Computed values

r²SCAN+rVV10 run on Sn3I4Br2 [P-3m1] finished: formation energy from the elements = -0.61 eV/atom
r²SCAN run on BeSiAsP (010) [Cc], terminated by BeP over SiAs, from the bulk band edges finished: conduction band minimum below the vacuum level = 4.21 eV
r²SCAN+rVV10 run on ordered Mg0.5Zn0.5Br2 [C2/m] finished: average partial charge on magnesium by Bader partitioning = 1.71 e, average partial charge on zinc by Bader partitioning = 1.09 e, average partial charge on bromine by Bader partitioning = -0.70 e
r²SCAN run on Ag2Gd [I4/mmm] finished: shear modulus = 28.4 GPa, E = 76.1 GPa, Poisson's ratio = 0.34, mass density = 9.49 g/cm³, bulk modulus (K) = 78.1 GPa, universal elastic anisotropy (AU) = 1.1
r²SCAN + spin-orbit coupling run on SnZnCu2Te2Se2 [Fmm2] (remark: The undoped crystal's own electrons and holes change the coefficient by 10 μV/K or more up to 10²⁰ per cm³ at 300 K, up to 10²⁰ at 600 K and up to 10²¹ at 900 K, and the second set's often at heavier doping and lower temperature too. Those values hang on the overlap, and on giving electrons and holes the same relaxation time. r2SCAN can close a real gap. HSE06 gives these bands a gap of 0.19 eV) finished: thermoelectric power of the undoped crystal parallel to the c axis at room temperature = 25 μV K⁻¹, thermoelectric power of the undoped crystal parallel to the c axis at 600 K = 23 μV K⁻¹, thermoelectric power of the undoped crystal parallel to the c axis at 900 K = 22 μV K⁻¹
r²SCAN run on Rh2La3B2N3 [I4/mmm] finished: Vzz(Rh) = 19.8 ×10²¹ V/m², Rh-site field-gradient asymmetry parameter = 0.00, Vzz(B) = -1.57 ×10²¹ V/m², B-site field-gradient asymmetry parameter = 0.00, magnitude of the B quadrupole coupling constant = 1.54 MHz, highest zero-field quadrupole resonance frequency of the B nuclei = 0.768 MHz
MACE-MPA-0 (machine-learned potential) run on SnIrTe4 [P2/m] (remark: doubtful: it includes the strain energy of another functional's geometry) finished: formation energy from the elements = -0.25 eV/atom
r²SCAN+rVV10 run on AlAuTe2 [Ibam] finished: average volume per atom = 29.3 Å³ per atom
r²SCAN run on PtRhHfSc [F-43m] finished: Sc 3d partial density of states at the Fermi level per eV per Sc atom = 0.54, Hf 5d partial density of states at the Fermi level per eV per Hf atom = 0.76, Rh 4d partial density of states at the Fermi level per eV per Rh atom = 0.51, Pt 5d partial density of states at the Fermi level per eV per Pt atom = 0.33
r²SCAN run on Ru5Ir3 [Pmm2] finished: Fermi-level DOS including spin-orbit effects = 0.80 per eV per atom, spin-orbit-corrected cohesive energy E_coh = 6.24 eV/atom
r²SCAN with HSE06 band edges run on c-BAs, N_As, in the growth that favours it most finished: ΔEf(q = 0) with the Fermi energy at the VBM = 3.86 eV, ΔEf(q = -1) with the Fermi energy at the VBM = 5.50 eV
r²SCAN with HSE06 band edges run on Au2O11Se4 [C2/c, #15], samarium substitutional on gold, on the 4c site with fractional coordinates (0.25, 0.25, 0) finished: emission FWHM at room temperature for electron capture in charge state +1 = 0.53 eV
r²SCAN run on Au4Sr8Ba [C2/m] finished: Fermi-level DOS including spin-orbit effects = 0.70 per eV per atom
r²SCAN run on In7Pd3 (100) [Im-3m], terminated by half a plane of In over 4 In finished: WF = 4.17 eV
HSE run on MnTlCs2Cl6 [Fm-3m], neutral Vac_Mn, 40-atom cell finished: DOS within ~0.4 eV of EF = 0.002 states/eV per atom, M_tot per cell = 15 Bohr magnetons, largest on-site spin moment = 4.497 Bohr magnetons
r²SCAN run on Pd8GeSb2 [C2/m] finished: magnitude of the Sb quadrupole coupling constant = 47.4 MHz, highest zero-field quadrupole resonance frequency of the Sb nuclei = 13.7 MHz